DFT results

formula & space group & functional & remark & ΔEf [eV/atom] \\
\hline
orthorhombic PdPtS2 & Pmna & r²SCAN & - & -0.50 \\
Mg32GeSi15 & Im-3m & r2SCANh & - & -0.22 \\
V6Cr3Mn & P21/m & r²SCAN & - & -0.02 \\
monoclinic Br4CoF4Ni3 & Cm & r2SCAN+rVV10 & not the ground state & -1.49 \\
SrZn2As2 & P-3m1 & PBEsol+D3(BJ) & doubtful: it includes the strain energy of another functional's geometry & -0.63 \\
tetragonal CaCu2O4Sr & I4/mmm & AM05 & doubtful: it includes the strain energy of another functional's geometry & -1.76 \\
orthorhombic I6TaV & Fdd2 & r²SCAN & - & -0.63 \\
triclinic IS4V & P-1 & r2SCAN+rVV10 & - & -0.53 \\
chalcopyrite silver aluminium diselenide & I-42d & r²SCAN & - & -0.74 \\
tetragonal AuBa2Ca & P4/mmm & PET-MAD-S 1.6 (machine-learned potential) & - & -0.42 \\
orthorhombic Cu2S3Si & Imm2 & HSE & - & -0.57 \\
wurtsalt N2ZnZr & - & HSE & - & -1.02 \\